First-principles data

With HSE06, we obtain for monoclinic WMn$_2$Ca$_3$O$_9$ (space group P2$_1$/c) a computed min. direct gap of 1.74 eV. With r2SCAN, we obtain for orthorhombic Zn$_2$TiZr$_3$ (space group Cmmm) an enthalpy of formation of -0.19 eV per atom. Calculations on cubic ZnCuAgSc (space group F$\bar{4}$3m) with PBEsol yield a density of states N(E) averaged over approximately E$_F$ ± 0.2 eV of 0.597 states/eV per atom, a Fermi velocity averaged over the Fermi surface of 5.175 10⁵ m/s, a Voigt–Reuss–Hill shear modulus of 24.09 GPa, a Young's modulus (Voigt–Reuss–Hill average) of 67.26 GPa, an elastic stiffness coefficient c$_{11}$ of 122.9 GPa and an elastic stiffness coefficient c$_{12}$ of 99.94 GPa. With r²SCAN+U, we obtain for Sr2YMn2FeO9 (space group P-3c1) a G of 82 GPa and an elastic modulus of 214 GPa. Calculations on monoclinic MgHgCdO$_3$ (space group Cc) with revTPSS (remark: doubtful: it includes the strain energy of another functional's geometry) yield an enthalpy of formation of -1.25 eV per atom. With PBEsol, we obtain for NbFeAs (space group P-62m) (remark: not the ground state) a transverse wave speed c$_T$ in a polycrystalline solid of 3.253 km/s and a Debye temperature from elastic wave velocities of 453.2 K. Calculations on monoclinic Y$_4$PSe$_2$Te (space group P2/m) with TPSS yield a density of states N(E) averaged over approximately E$_F$ ± 0.2 eV of 0.383 states/eV per atom. With r2SCAN, we obtain for trigonal Bi$_2$PdRh (space group P$\bar{3}$m1) an absorption cross section per particle volume (C$_{abs}$/V) for a small sphere immersed in water, 400 to 700 nm of 18 μm²/μm³ and an absorption cross section per particle volume (C$_{abs}$/V) for a small sphere immersed in water, 700 to 1350 nm of 3.8 μm²/μm³. With r²SCAN shifted to the HSE06 gap, we obtain for SmTbY2N4 (space group P2/m) a refractive index n (λ → ∞) of 3.09, an electronic contribution to the dielectric constant of 9.58, an index of refraction n for 589 nm light of 2.89, a double refraction at long wavelengths of 0.005, a birefringence value (Δn) at λ = 589 nm of 0.008 and an optical absorption edge at 1 μm⁻¹ (direct transitions only) of 1.16 eV. Calculations on monoclinic MnCu$_2$Cl$_6$ (space group P2$_1$/c) with HSE06 yield a largest sphere-integrated Mn moment magnitude of 4.43 μB, a largest sphere-integrated Cu moment magnitude of 0.66 μB and a largest sphere-integrated Cl moment magnitude of 0.10 μB. Calculations on cubic NiNb$_3$ (space group Pm$\bar{3}$n) with r2SCAN yield a V/N of 16.3 Å3/atom. With r²SCAN+rVV10, we obtain for BaYCuTe3 (space group Cmcm) (at 300 K) a lattice thermal conductivity (κ$_l$) along [100] of 2.5 W/m-K, a phonon thermal conductivity along b of 1.1 W/m-K and a lattice thermal conductivity along [001] of 1.3 W/m-K. With r2SCAN, we obtain for L21 SnFeRu$_2$ (100) (top layer 2 Ru, then FeSn) an E$_{vac}$ − E$_F$ of 4.25 eV. With PBEsol, we obtain for monoclinic Hf$_3$ScCaN$_5$ (11$\bar{2}$) (space group C2/m) an E$_{vac}$ − E$_F$ of 2.14 eV. Calculations on triclinic C$_{17}$H$_{18}$N$_4$S (space group P$\bar{1}$) with r²SCAN+rVV10 yield a C 2p orbital occupancy per atom of 2.8, a band center ε_2p − E$_{VBM}$ of occupied C states of -5.00 eV, a H 1s orbital occupancy per atom of 0.7, a band center ε_1s − E$_{VBM}$ of occupied H states of -5.93 eV, a N 2p orbital occupancy per atom of 3.4 and a band center ε_2p − E$_{VBM}$ of occupied N states of -5.46 eV. Calculations on orthorhombic BaZn$_2$B$_2$O$_6$ (space group P2$_1$2$_1$2$_1$) with r2SCAN yield a maximum Pockels coefficient r$_{max}$ of 1.74 pm/V, a maximum electro-optic figure of merit n³r of 9.18 pm/V and a largest n³r divided by the dielectric constant along the field of 0.65 pm/V. With r²SCAN+rVV10 shifted to the HSE06 gap, we obtain for cubic SnZnCs$_2$Cl$_6$ (space group Fm$\bar{3}$m) a refractive index n (λ → ∞) of 1.97, an electronic contribution to the dielectric constant of 3.86, an index of refraction n for 589 nm light of 2.06, an Abbe number (ν$_d$) of 12, an optical absorption edge at 1 μm⁻¹ (direct transitions only) of 3.49 eV and a computed onset–gap separation (E$_{onset}$ − E$_{gap}$) of 0.82 eV. Calculations on the Mössbauer hyperfine parameters of 237Np in rhombohedral Np$_3$CeCs$_4$Se$_8$ (space group R$\bar{3}$m) with r²SCAN+rVV10 yield a Np Mössbauer shift δ (w.r.t. NpAl$_2$) of 25 mm/s. With r2SCAN, we obtain for orthorhombic RuInSrO$_5$ (space group Fmmm) a maximum local moment m$_{max}$ of 0.43 μB, a volume magnetization μ$_{0M}$ of 0.00 T and a ferromagnetic stabilization energy relative to the lowest competing magnetic order of -5 meV per magnetic atom. With r2SCAN, we obtain for a neutral missing Zr atom (12-fold site) in trigonal PdZr$_6$Te$_2$ (space group P31m) (calculated in a cell of 27 atoms) a density of states N(E) averaged over approximately E$_F$ ± 0.4 eV of 0.723 states/eV per atom. Calculations on rhombohedral In$_2$MgY$_4$ (space group R$\bar{3}$m) with r2SCAN yield an enthalpy of formation of -0.36 eV per atom. With r2SCAN, we obtain for monoclinic TaCa$_2$Na$_3$S$_6$ (space group C2/m) a Ta 5d orbital occupancy per atom of 3.4, a S 3p orbital occupancy per atom of 5.1 and a band center ε_3p − E$_{VBM}$ of occupied S states of -1.70 eV. Calculations on tetragonal Mo$_5$La (space group P4/mmm) with BEEF-vdW yield a lowest ω$_{opt}$(Γ) (< 0 if imaginary) of 70.11 cm^-1. With r2SCAN, we obtain for orthorhombic gadolinium copper oxide (space group Cmce) a percent change in lattice parameter a per 1% change in volume of 0.50, a per cent change in b-axis length for a unit-cell volume change of 1 per cent of 0.26 and a percentage lattice strain Δc/c at 1% volume dilatation of 0.25.